Q: What does r2SCAN+rVV10 give for GaF3 in R-3c, No. 167?
A: The cell volume (hexagonal axes, Z = 6) is 267.8 Å³.

Q: What does r²SCAN give for BaSi7P10 in P1, No. 1?
A: The unit cell volume (Z = 1) is 371.1 Å³.